First-principles data

Rh2CoIn (space group I4/mmm, tetragonal) by AM05 (remark: another spin order may be lower) => total spin moment per formula unit 2.60 μB
molybdenum(III) chloride (space group P-31c, trigonal) by r2SCAN+U+rVV10 => total spin moment per formula unit 0.00 μB